Simulation summary

When La₆S₂Se₃Te (space group No. 12) is calculated with r2SCAN+rVV10, the bare plasma frequency ωpl is 3.76 eV, the RMS Fermi velocity is 5.10 ×10⁵ m/s, the interconnect figure of merit ρλ is 19.3 ×10⁻¹⁶ Ω m², the smallest intraband plasma frequency is 3.35 eV, the largest intraband plasma frequency is 4.04 eV and the electrical resistivity times electron mean free path (ρ·λ) for transport along the best axis is 17.5 ×10⁻¹⁶ Ω m².

We ran r2SCAN on Mg4PdCu3 (space group P4/mmm) and found that its bare plasma frequency ωpl is 7.68 eV, its RMS Fermi velocity is 10.8 ×10⁵ m/s, its interconnect figure of merit ρλ is 9.26 ×10⁻¹⁶ Ω m², its smallest intraband plasma frequency is 7.45 eV, its largest intraband plasma frequency is 7.79 eV and its electrical resistivity times electron mean free path (ρ·λ) for transport along the best axis is 8.99 ×10⁻¹⁶ Ω m².

We ran r2SCAN on Li3MnZr2Se6 (space group C2/m) and found that its bare plasma frequency ωpl is 1.97 eV, its RMS Fermi velocity is 3.47 ×10⁵ m/s, its interconnect figure of merit ρλ is 45.1 ×10⁻¹⁶ Ω m², its smallest intraband plasma frequency is 0.34 eV, its largest intraband plasma frequency is 2.41 eV and its electrical resistivity times electron mean free path (ρ·λ) for transport along the best axis is 30.1 ×10⁻¹⁶ Ω m².

We ran r2SCAN on Y2NiAu3Ga4 (space group P-4m2) and found that its bare plasma frequency ωpl is 5.23 eV, its RMS Fermi velocity is 6.34 ×10⁵ m/s, its interconnect figure of merit ρλ is 11.7 ×10⁻¹⁶ Ω m², its smallest intraband plasma frequency is 4.78 eV, its largest intraband plasma frequency is 5.44 eV and its electrical resistivity times electron mean free path (ρ·λ) for transport along the best axis is 10.4 ×10⁻¹⁶ Ω m².

When Ag₅Bi₂Br₁₂ (space group No. 2) is calculated with r2SCAN+rVV10, the bare plasma frequency ωpl is 1.01 eV, the RMS Fermi velocity is 2.14 ×10⁵ m/s, the interconnect figure of merit ρλ is 115 ×10⁻¹⁶ Ω m², the smallest intraband plasma frequency is 0.10 eV, the largest intraband plasma frequency is 1.51 eV and the electrical resistivity times electron mean free path (ρ·λ) for transport along the best axis is 59.2 ×10⁻¹⁶ Ω m².

We ran r2SCAN on HfP₅Y₄ (space group No. 139) and found that its bare plasma frequency ωpl is 3.50 eV, its RMS Fermi velocity is 7.46 ×10⁵ m/s, its interconnect figure of merit ρλ is 30.7 ×10⁻¹⁶ Ω m², its smallest intraband plasma frequency is 3.03 eV, its largest intraband plasma frequency is 3.71 eV and its electrical resistivity times electron mean free path (ρ·λ) for transport along the best axis is 28.0 ×10⁻¹⁶ Ω m².

When AlCoGa₂Ir₂Zr₃ (space group No. 38) is calculated with r2SCAN, the bare plasma frequency ωpl is 2.31 eV, the RMS Fermi velocity is 2.61 ×10⁵ m/s, the interconnect figure of merit ρλ is 27.5 ×10⁻¹⁶ Ω m², the smallest intraband plasma frequency is 1.70 eV, the largest intraband plasma frequency is 3.20 eV and the electrical resistivity times electron mean free path (ρ·λ) for transport along the best axis is 16.0 ×10⁻¹⁶ Ω m².

We ran r2SCAN on Sc3BiAsO (space group P21/m) and found that its bare plasma frequency ωpl is 2.06 eV, its RMS Fermi velocity is 2.94 ×10⁵ m/s, its interconnect figure of merit ρλ is 36.5 ×10⁻¹⁶ Ω m², its smallest intraband plasma frequency is 1.42 eV, its largest intraband plasma frequency is 2.46 eV and its electrical resistivity times electron mean free path (ρ·λ) for transport along the best axis is 27.0 ×10⁻¹⁶ Ω m².

We ran r2SCAN+U on O₁₁V₆ (space group No. 63) and found that its bare plasma frequency ωpl is 0.19 eV, its RMS Fermi velocity is 1.03 ×10⁵ m/s, its smallest intraband plasma frequency is 0.12 eV, its largest intraband plasma frequency is 0.26 eV, its electrical resistivity times electron mean free path (ρ·λ) for transport along the best axis is 838 ×10⁻¹⁶ Ω m² and its spin polarization P of the electric current is 100 %.

We ran r2SCAN on Hf₄Ir₃Ru (space group No. 139) and found that its bare plasma frequency ωpl is 4.10 eV, its RMS Fermi velocity is 4.76 ×10⁵ m/s, its interconnect figure of merit ρλ is 14.9 ×10⁻¹⁶ Ω m², its smallest intraband plasma frequency is 3.79 eV, its largest intraband plasma frequency is 4.25 eV and its electrical resistivity times electron mean free path (ρ·λ) for transport along the best axis is 14.3 ×10⁻¹⁶ Ω m².

We ran r2SCAN on ScMgZn10 (space group Pmmm) and found that its bare plasma frequency ωpl is 4.94 eV, its RMS Fermi velocity is 7.14 ×10⁵ m/s, its interconnect figure of merit ρλ is 15.5 ×10⁻¹⁶ Ω m², its smallest intraband plasma frequency is 4.29 eV, its largest intraband plasma frequency is 5.89 eV and its electrical resistivity times electron mean free path (ρ·λ) for transport along the best axis is 11.9 ×10⁻¹⁶ Ω m².

We ran r2SCAN on Ga12Al6Sn (space group R-3m) and found that its bare plasma frequency ωpl is 6.20 eV, its RMS Fermi velocity is 9.18 ×10⁵ m/s, its interconnect figure of merit ρλ is 12.4 ×10⁻¹⁶ Ω m², its smallest intraband plasma frequency is 6.13 eV, its largest intraband plasma frequency is 6.34 eV and its electrical resistivity times electron mean free path (ρ·λ) for transport along the best axis is 11.8 ×10⁻¹⁶ Ω m².

When Ag₇Al₃Y₂ (space group No. 10) is calculated with r2SCAN, the bare plasma frequency ωpl is 4.48 eV, the RMS Fermi velocity is 6.16 ×10⁵ m/s, the interconnect figure of merit ρλ is 16.4 ×10⁻¹⁶ Ω m², the smallest intraband plasma frequency is 3.93 eV, the largest intraband plasma frequency is 5.14 eV and the electrical resistivity times electron mean free path (ρ·λ) for transport along the best axis is 12.7 ×10⁻¹⁶ Ω m².

When CoCrMn₂N (space group No. 123) is calculated with r2SCAN, the bare plasma frequency ωpl is 3.53 eV, the RMS Fermi velocity is 3.34 ×10⁵ m/s, the interconnect figure of merit ρλ is 15.4 ×10⁻¹⁶ Ω m², the smallest intraband plasma frequency is 2.86 eV, the largest intraband plasma frequency is 3.83 eV and the electrical resistivity times electron mean free path (ρ·λ) for transport along the best axis is 13.4 ×10⁻¹⁶ Ω m².

We ran r2SCAN on NbPt₁₄Zn (space group No. 123) and found that its bare plasma frequency ωpl is 4.45 eV, its RMS Fermi velocity is 3.24 ×10⁵ m/s, its interconnect figure of merit ρλ is 9.37 ×10⁻¹⁶ Ω m², its smallest intraband plasma frequency is 3.90 eV, its largest intraband plasma frequency is 4.70 eV and its electrical resistivity times electron mean free path (ρ·λ) for transport along the best axis is 8.90 ×10⁻¹⁶ Ω m².

We ran r2SCAN on ErMn2Ge2 (space group I4/mmm) and found that its bare plasma frequency ωpl is 1.78 eV, its RMS Fermi velocity is 1.97 ×10⁵ m/s, its interconnect figure of merit ρλ is 35.2 ×10⁻¹⁶ Ω m², its smallest intraband plasma frequency is 1.63 eV, its largest intraband plasma frequency is 2.05 eV and its electrical resistivity times electron mean free path (ρ·λ) for transport along the best axis is 32.7 ×10⁻¹⁶ Ω m².